Calculated properties

At the r2SCAN+rVV10 level, Ag5MnCl12 (C2/m) shows an energy above the convex hull of 40 meV atom⁻¹, an E_coh of 2.69 eV/atom, a density of states at the Fermi level of 0.19 per eV per atom, a γ_bare of 7.9 mJ/(mol K²) and a calculated density of 4.07 g/cc.
According to r²SCAN, HgZn3S4 (Pmn21) has a C_v(50 K) of 57.6 J/(mol K), a C_v(100 K) of 110.4 J/(mol K), a C_v(200 K) of 164.8 J/(mol K), a C_v(298 K) of 182.4 J/(mol K), a C_v(600 K) of 195.2 J/(mol K) and a C_v(1000 K) of 197.6 J/(mol K).
According to r²SCAN, Ti5Ta5Ge6 (Amm2) has an energy above the convex hull of 16 meV atom⁻¹, an E_coh of 5.97 eV/atom, a density of states at the Fermi level of 0.67 per eV per atom, a γ_bare of 25.1 mJ/(mol K²), a calculated density of 10.21 g/cc and a ΔH_f (incl. SOC) of -0.571 eV/atom.
According to PBEsol+DMFT, NbGe2O6 (P-31m) has an electronic specific heat coefficient C_el/T of 21.501 mJ/(mol K²).
At the r²SCAN level, Ru6ZnSi5 (Immm) shows an energy above the convex hull of 0.0 meV atom⁻¹, an E_coh of 5.81 eV/atom, a density of states at the Fermi level of 0.21 per eV per atom, a γ_bare of 6.0 mJ/(mol K²) and a calculated density of 9.04 g/cc.
According to r²SCAN, V5Sb4 (I4/m) has an energy above the convex hull of 65 meV atom⁻¹, an E_coh of 3.94 eV/atom, a density of states at the Fermi level of 0.31 per eV per atom, a γ_bare of 6.48 mJ/(mol K²), a calculated density of 6.68 g/cc and a ΔH_f (incl. SOC) of -0.209 eV/atom.
According to PBEsol+DMFT, Pd3Al (Fm-3m) has an electronic specific heat coefficient C_el/T of 3.260 mJ/(mol K²).
According to r2SCAN+rVV10, amorphous Hf52La37Al11 oxide (remark: a learned potential made the glass) has a phonon entropy at 300 K of 2.66 k_B per atom and a zero-point vibrational energy of 63.0 meV atom⁻¹.
According to r²SCAN, ScHfZn2 (P4/mmm) has an energy above the convex hull of 29 meV atom⁻¹, an E_coh of 3.64 eV/atom, a density of states at the Fermi level of 0.69 per eV per atom, a γ_bare of 6.48 mJ/(mol K²), a calculated density of 8.16 g/cc and a ΔH_f (incl. SOC) of -0.302 eV/atom.
At the r²SCAN level, CuScTiS4 (Imma) shows an energy above the convex hull of 0.0 meV atom⁻¹, an E_coh of 5.01 eV/atom, a density of states at the Fermi level of 0.03 per eV per atom, a γ_bare of 0.49 mJ/(mol K²) and a calculated density of 3.58 g/cc.
Experiment gives Cu3Al (phase not stated) a heat capacity of 97.24 J/(mol K) (290 to 373 K, mean over 17-100 C). At the r²SCAN level, γ′-Cu3Al shows a C_v(50 K) of 20.4 J/(mol K), a C_v(100 K) of 56.4 J/(mol K), a C_v(200 K) of 84.4 J/(mol K), a C_v(298 K) of 92.4 J/(mol K), a C_v(600 K) of 98.0 J/(mol K) and a C_v(1000 K) of 99.2 J/(mol K).
At the r2SCAN+U level, Ni5O8 (R-3m) shows a vibrational contribution to the entropy at 50 K of 6 J/(mol K), a vibrational contribution to the entropy at 100 K of 30 J/(mol K), a vibrational contribution to the entropy at 200 K of 101 J/(mol K), a vibrational contribution to the entropy at 298 K of 178 J/(mol K), a vibrational contribution to the entropy at 600 K of 363 J/(mol K) and a vibrational contribution to the entropy at 1000 K of 519 J/(mol K).
According to r²SCAN, amorphous Mg60Ni21Al19 (remark: a learned potential made the glass) has a phonon entropy at 300 K of 3.55 k_B per atom and a zero-point vibrational energy of 37.7 meV atom⁻¹.
At the r²SCAN level, RbNbO3 (P-1) shows a vibrational contribution to the entropy at 50 K of 19.0 J/(mol K), a vibrational contribution to the entropy at 100 K of 46.5 J/(mol K), a vibrational contribution to the entropy at 200 K of 93.5 J/(mol K), a vibrational contribution to the entropy at 298 K of 130.0 J/(mol K), a vibrational contribution to the entropy at 600 K of 206.0 J/(mol K) and a vibrational contribution to the entropy at 1000 K of 267.0 J/(mol K).
At the r²SCAN level, Ni3Sn2 with 4 of 12 Ni atoms replaced by Au shows a volume change relative to the constituent elements of -10.86 %, a formation enthalpy of -0.2010 eV/atom and a signed distance to the convex hull of competing phases (negative if stable) of 0.0277 eV/atom.
According to PBEsol+DMFT, Zn2V2Se3S3 (Pm) has an electronic specific heat coefficient C_el/T of 75.26 mJ/(mol K²).